DFT results

Task: estimate the r2SCAN+rVV10 result for RbGaSe₃ (R3̄).
Answer: Wulff-shape surface energy Σγ_hkl A_hkl/ΣA_hkl 0.22 J/m2, area fraction of the dominant facet family in the Wulff shape 69 %, degree of flatness of the equilibrium particle shape 1.09, elongation of the Wulff shape 1, equilibrium morphology sphericity 0.88 and ΔE_f (5 nm particle) -0.798 eV per atom

Q: What does r2SCAN+rVV10 give for β-CdP₂ (P4₃2₁2)?
A: The E_form is -0.18 eV per atom.

Task: estimate the r2SCAN result for Ag₃GeSe₂S₂ (C2) (temperature: 300 K) (remark: metallic, and in good metals electrons carry most of the heat; the lattice part leaves out scattering by electrons, so may be too high).
Answer: lattice component of thermal conductivity (κ_l) 0.71 W/(m·K), lattice thermal conductivity κ_l in the absence of isotopic disorder 0.71 W/(m·K), phonon thermal conductivity for a grain size of 100 nm 0.54 W/(m·K), lattice thermal diffusivity α_L 0.43 mm²/s, C_V per unit volume 1.63 MJ/(m³ K) and heat-capacity-weighted anharmonic phonon linewidth as a percentage of frequency 5.7

Q: What does r2SCAN+D3(BJ) give for a sheet of InGaTe2 (P-3m1) (3 layers)?
A: The energy of cleavage is 0.25 J/m2.

Task: estimate the r2SCAN+rVV10 result for NbIr (P4/mmm).
Answer: G_iso 113 GPa, polycrystalline elastic modulus E 300 GPa, isotropic Poisson's ratio 0.323, elastic stiffness coefficient c11 466 GPa, elastic stiffness coefficient c12 155 GPa and elastic stiffness coefficient c13 208 GPa
In the lab, it shows a Young's modulus of 268 GPa (L1_0).

Task: estimate the r2SCAN+rVV10 result for glassy Ge₁₆Si₁₁P₆Se₆₇ (remark: a learned potential made the glass).
Answer: volumetric mass density 3.71 g/cm3

Task: estimate the RS-DDH result for ordered Mg₀.₅Zn₀.₅S (P3m1) ([11̄00] axis strained by +3%, remaining dimensions unchanged).
Answer: calculated VBM–CBM gap 3.94 eV

Q: What does r2SCAN with spin–orbit coupling give for Co₂Ni₈Pd (C2/m)?
A: The total spin magnetisation (μ₀M_spin) is 0.95 T.

Q: What does optB86b-vdW give for TaW₃SSe₇ (Cm) (remark: doubtful: it includes the strain energy of another functional's geometry)?
A: The E_form is -0.66 eV per atom.

Q: What does r2SCAN+rVV10 give for K₂LiLaBr₆ (P2₁/c)?
A: The ΔE(VB1–VB2) is 0.00 eV.

Task: estimate the r2SCAN result for LaRh₂Ge (Cmcm).
Answer: n(La 5d) per atom summed over filled states 2.0, lanthanum 5d band centre (filled states only, Fermi level at zero) -2.50 eV, n(La 4f) per atom summed over filled states 0.2, lanthanum 4f band centre (filled states only, Fermi level at zero) -1.81 eV, n(Rh 4d) per atom summed over filled states 8.4 and rhodium 4d band centre (filled states only, Fermi level at zero) -2.47 eV

Task: estimate the r2SCAN+rVV10 result for Cs(O₂)₄ (Immm).
Answer: formation energy relative to the convex hull 0.0 meV per atom, cohesive energy 3.04 eV per atom and crystal density 3.21 g/cm3

Q: What does r2SCAN give for Y₃LuB₄ (Cm) ((001) in-plane biaxial strain of +1.6%, no out-of-plane cell relaxation)?
A: The lowest zone-centre optic mode frequency (negative when imaginary) is 109.5 1/cm.

Task: estimate the PBEsol result for BeCd₂Zn₅Te₈ (R3m).
Answer: elastic stiffness coefficient c13 29.72 GPa, elastic stiffness coefficient c33 92.98 GPa, elastic stiffness coefficient c44 18.56 GPa, Poisson's ratio (Hill) 0.307, aggregate compressional wave velocity V_P 3.659 km s⁻¹ and aggregate shear-wave velocity V_S 1.932 km s⁻¹

Task: estimate the r2SCAN+U result for Ti2V4O9 (P-3c1).
Answer: E_form -2.79 eV per atom

Task: estimate the r2SCAN+rVV10 result for RbCoCrTe₃ (P2₁/m).
Answer: Rb-site V_zz -3.18 ×10²¹ V/m², η_Q(Rb) 0.62, abs(C_Q) for Rb 10.3 MHz, max. NQR freq. (Rb) 5.46 MHz, Co-site V_zz 2.88 ×10²¹ V/m² and η_Q(Co) 0.43

Task: estimate the a dielectric-dependent hybrid with spin–orbit coupling result for the Ca0.5Ba0.5GeO3/NaNbO3 heterojunction, (001) orientation, at the in-plane lattice constant of Ca0.5Ba0.5GeO3.
Answer: valence band step from NaNbO3 to Ca0.5Ba0.5GeO3 0.179 eV, calculated E_g(Ca0.5Ba0.5GeO3) 2.394 eV and calculated E_g(NaNbO₃) 3.537 eV

Q: What does r2SCAN with HSE06 band edges give for TiSb₂ in contact with AlGaN₂(0001) (remark: this method failed its lab check)?
A: The Schottky barrier Φ_n is 1.04 eV and the Schottky barrier Φ_p is 3.14 eV.

Task: estimate the r2SCAN result for SrPt2Au10 (Fmmm).
Answer: mean atoms-in-molecules (AIM) charge on Sr 1.52 e, mean atoms-in-molecules (AIM) charge on Pt -0.20 e and mean atoms-in-molecules (AIM) charge on Au -0.11 e

Task: estimate the PBEsol result for Ir₃Si (I4/mcm).
Answer: magnetization M 0.00 Bohr magnetons per atom

Q: What does r2SCAN give for HfFe₂P₂ (P3̄m1)?
A: The shear modulus is 76.1 GPa, the elastic modulus is 191 GPa, the Poisson's ratio (μ) is 0.25, the crystal density is 8.09 g/cm3, the hydrostatic bulk modulus is 128 GPa and the elastic anisotropy (universal index) is 0.66.

Task: estimate the r2SCAN+rVV10 result for NbN(100) (Fm3̄m) on VN(100) (Fm3̄m), fit 2.
Answer: work of interfacial separation 1.53 J/m2, minimum interfacial distance 2.12 Å and contact potential -0.492 eV

Task: estimate the r2SCAN result for Fe₆AlGe (P4/mmm).
Answer: DOS near E_F (about ±0.2 eV) 0.437 states/eV per atom, spin polarization ratio near the Fermi energy 12.64 % and maximum local spin moment 2.646 Bohr magnetons

Q: What does r2SCAN give for Mg₂NbIn₄ (I4/mmm)?
A: The ρλ along the worst axis is 17.8 ×10⁻¹⁶ Ω m².

Q: What does r2SCAN give for HoAgSe₂ (P2₁2₁2₁) (remark: 4f levels left out)?
A: The ∂E_g/∂p is -48.9 meV/GPa, the calculated hydrostatic deformation potential of the gap (dE_g/dlnV) is 2.83 eV, the calculated direct-gap volume deformation potential a_V is 2.83 eV and the hydrostatic bulk modulus is 57.8 GPa.

Task: estimate the HSE06 result for Dy₃NiGaS₇ (P6₃).
Answer: clamped-ion dielectric permittivity ε(∞) 6.59, real part of the refractive index 2.57, n_max − n_min 0.057, reflectance in the transparent region below the gap 0.193 and electronic part of the polarisability (α_el) 37.7 Å³ per formula unit

Q: What does r2SCAN give for LaCuZn₂ (F4̄3m)?
A: The n(Zn 3d) per atom summed over filled states is 10 and the zinc 3d band centre (filled states only, Fermi level at zero) is -7.17 eV.

Q: What does r2SCAN with spin–orbit coupling give for Ca₂Ga₂Se₂S₃ (P3̄m1)?
A: The undoped Seebeck coefficient α at 900 K (scattering rate ∝ DOS) is -742 μV/K.

Q: What does r2SCAN+rVV10 give for the (0001) facet of 1T-TaSe₂ (Se-terminated, with Ta beneath)?
A: The cleavage energy E_cl is 25.5 meV/Å² and the average surface stress (f_xx + f_yy)/2 (positive in tension) is -0.1 N/m.

Q: What does r2SCAN give for Ta2AlC MAX phase (P63/mmc)?
A: The Ta-site V_zz is 12.3 ×10²¹ V/m², the η_Q(Ta) is 0.00, the abs(C_Q) for Ta is 940 MHz, the max. NQR freq. (Ta) is 202 MHz, the Al-site V_zz is -3.91 ×10²¹ V/m² and the η_Q(Al) is 0.00.

Task: estimate the HSE06 result for NaLiRhCl₆ (P3̄1c).
Answer: maximum absolute local magnetic moment on Rh (atomic-sphere integration) 0.65 Bohr magnetons

Q: What does PBEsol give for Au₂HgSiS₃Te (Cm) (under biaxial strain of +2.25% in the (001) plane)?
A: The lowest zone-centre optic mode frequency (negative when imaginary) is 17.55 1/cm.